Simulation summary

Ti$_2$PbO$_5$ (space group Pmmn), n-type carriers by HSE06 + spin-orbit coupling => S at carrier concentration 1e+18 cm⁻³ and T = 300 K -628 uV/K, S at carrier concentration 1e+19 cm⁻³ and T = 300 K -430 uV/K, S at carrier concentration 1e+20 cm⁻³ and T = 300 K -232 uV/K, S at carrier concentration 1e+21 cm⁻³ and T = 300 K -59 uV/K
PdNa$_2$H$_4$ (space group I4/mmm), n-type carriers by r²SCAN + spin-orbit coupling => S at carrier concentration 1e+18 cm⁻³ and T = 300 K -454 uV/K, S at carrier concentration 1e+19 cm⁻³ and T = 300 K -260 uV/K, S at carrier concentration 1e+20 cm⁻³ and T = 300 K -104 uV/K, S at carrier concentration 1e+21 cm⁻³ and T = 300 K -31 uV/K
GeS (space group P21/m), electrons by HSE06 + spin-orbit coupling => S at carrier concentration 1e+18 cm⁻³ and T = 300 K -329 uV/K, S at carrier concentration 1e+19 cm⁻³ and T = 300 K -149 uV/K, S at carrier concentration 1e+20 cm⁻³ and T = 300 K -42 uV/K
MgCa$_2$O$_3$ (space group Immm), n-type carriers by r²SCAN + spin-orbit coupling => S at carrier concentration 1e+18 cm⁻³ and T = 300 K -462 uV/K, S at carrier concentration 1e+19 cm⁻³ and T = 300 K -269 uV/K, S at carrier concentration 1e+20 cm⁻³ and T = 300 K -121 uV/K, S at carrier concentration 1e+21 cm⁻³ and T = 300 K -48 uV/K
Ga4SnSb2Te (space group I-42m), holes by r²SCAN + spin-orbit coupling (remark: The undoped crystal's own electrons and holes change the coefficient by 10 μV/K or more up to 10¹⁸ per cm³ at 600 K and up to 10¹⁹ at 900 K, and the second set's often at heavier doping and lower temperature too. Those values, of which some even have their sign reversed, hang on the gap, and on giving electrons and holes the same relaxation time. r2SCAN usually makes a gap too narrow. HSE06 gives these bands a gap of 0.63 eV) => S at carrier concentration 1e+18 cm⁻³ and T = 300 K 395 uV/K, S at carrier concentration 1e+19 cm⁻³ and T = 300 K 207 uV/K, S at carrier concentration 1e+20 cm⁻³ and T = 300 K 72 uV/K, S at carrier concentration 1e+21 cm⁻³ and T = 300 K 29 uV/K
BaMg(SeO4)2 (space group R-3), electrons by HSE06 + spin-orbit coupling => S at carrier concentration 1e+18 cm⁻³ and T = 300 K -409 uV/K, S at carrier concentration 1e+19 cm⁻³ and T = 300 K -218 uV/K, S at carrier concentration 1e+20 cm⁻³ and T = 300 K -71 uV/K
NiCs$_2$F$_6$ (space group Fm$\bar{3}$m), n-type carriers by r²SCAN+U + spin-orbit coupling (remark: The electrons are so heavy that they may hop rather than move in bands, which the calculation assumes) => S at carrier concentration 1e+18 cm⁻³ and T = 300 K -778 uV/K, S at carrier concentration 1e+19 cm⁻³ and T = 300 K -580 uV/K, S at carrier concentration 1e+20 cm⁻³ and T = 300 K -381 uV/K, S at carrier concentration 1e+21 cm⁻³ and T = 300 K -185 uV/K
monoclinic double perovskite NbScSr$_2$O$_6$, holes by HSE06 + spin-orbit coupling => S at carrier concentration 1e+18 cm⁻³ and T = 300 K 782 uV/K, S at carrier concentration 1e+19 cm⁻³ and T = 300 K 584 uV/K, S at carrier concentration 1e+20 cm⁻³ and T = 300 K 386 uV/K, S at carrier concentration 1e+21 cm⁻³ and T = 300 K 195 uV/K
MoO$_3$ (space group P4/nmm), holes by HSE06 + spin-orbit coupling => S at carrier concentration 1e+18 cm⁻³ and T = 300 K 650 uV/K, S at carrier concentration 1e+19 cm⁻³ and T = 300 K 452 uV/K, S at carrier concentration 1e+20 cm⁻³ and T = 300 K 253 uV/K, S at carrier concentration 1e+21 cm⁻³ and T = 300 K 70 uV/K
VInO$_4$ (space group I4$_1$/amd), holes by HSE06 + spin-orbit coupling => S at carrier concentration 1e+18 cm⁻³ and T = 300 K 676 uV/K, S at carrier concentration 1e+19 cm⁻³ and T = 300 K 478 uV/K, S at carrier concentration 1e+20 cm⁻³ and T = 300 K 282 uV/K, S at carrier concentration 1e+21 cm⁻³ and T = 300 K 105 uV/K
AgErGe (space group P$\bar{6}$2m), n-type carriers by r²SCAN + spin-orbit coupling (remark: The undoped crystal's own electrons and holes change the coefficient by 10 μV/K or more up to 10²⁰ per cm³ at 300 K, up to 10²¹ at 600 K and up to 10²¹ at 900 K, and the second set's often at heavier doping and lower temperature too. Those values hang on the overlap, and on giving electrons and holes the same relaxation time. r2SCAN can close a real gap. In the DFT code and without spin-orbit coupling, HSE06 gives these bands no gap) => S at carrier concentration 1e+18 cm⁻³ and T = 300 K -17 uV/K, S at carrier concentration 1e+19 cm⁻³ and T = 300 K -18 uV/K, S at carrier concentration 1e+20 cm⁻³ and T = 300 K -19 uV/K, S at carrier concentration 1e+21 cm⁻³ and T = 300 K -12 uV/K
MgSr$_3$Sb$_2$O$_9$ (space group P$\bar{3}$m1), n-type carriers by HSE06 + spin-orbit coupling => S at carrier concentration 1e+18 cm⁻³ and T = 300 K -339 uV/K, S at carrier concentration 1e+19 cm⁻³ and T = 300 K -156 uV/K, S at carrier concentration 1e+20 cm⁻³ and T = 300 K -43 uV/K